{"formula": "Au5Ag2In3", "sg": "C2/c", "case": "(001) surface, 7.7 Å film", "xc": "SOGGA", "remark": "doubtful: it includes the strain energy of another functional's geometry", "E_surf [J/m^2]": 0.96}
{"formula": "LaNi5Ga2", "sg": "Immm", "xc": "r2SCAN", "electron occupation of the 4s subshell per gallium atom": 1.3, "occupied Ga 4s band center relative to the Fermi level [eV]": -7.06, "electron occupation of the 4p subshell per gallium atom": 2.4, "occupied Ga 4p band center relative to the Fermi level [eV]": -3.29}
{"formula": "ScYCTe", "sg": "P-3m1", "xc": "r2SCAN", "ħω_p [eV]": 2.04, "square root of the mean-square Fermi velocity [×10⁵ m/s]": 4.99, "interconnect figure of merit ρλ [×10⁻¹⁶ Ω m²]": 62.7, "smallest intraband plasma frequency [eV]": 0.88, "max. plasma freq. [eV]": 2.42, "ρ × λ (best axis) [×10⁻¹⁶ Ω m²]": 44.8}
{"formula": "IrCaBO5", "sg": "P-1", "xc": "r2SCAN", "D_calc [g/cc]": 6.45}
{"formula": "Ir4SiP", "sg": "P4/mmm", "xc": "r2SCAN", "Drude plasma frequency [eV]": 8.5, "rms Fermi velocity [×10⁶ m/s]": 0.81, "total DOS at the Fermi level (both spins) [per eV per atom]": 0.61, "electron–phonon mass-enhancement parameter λ": 0.39, "transport electron-phonon coupling constant": 0.43, "λtr-weighted median phonon energy [meV]": 16}
{"formula": "Ba2NpSe2S2", "sg": "I4/mmm", "xc": "r2SCAN+rVV10", "computed smallest valence-to-conduction band separation at the same k-point [eV]": 1.38, "computed electronic band gap Eg with SOC included [eV]": 0.97}
{"formula": "Gd3Ni", "sg": "Pnma", "xc": "r2SCAN", "remark": "metallic, and in good metals electrons carry most of the heat", "K/G": 2.13, "longitudinal sound velocity [km s⁻¹]": 3.02, "S-wave velocity VS [km s⁻¹]": 1.62, "average sound velocity [km s⁻¹]": 1.81, "Debye temperature θD [K]": 179, "minimum lattice thermal conductivity [W m⁻¹ K⁻¹]": 0.39}
{"formula": "CuHf6P2", "sg": "P-62m", "xc": "r2SCAN", "first-neighbor distance r(Hf–Cu) [angstrom]": 2.57, "first-neighbor distance r(Hf–P) [angstrom]": 2.74}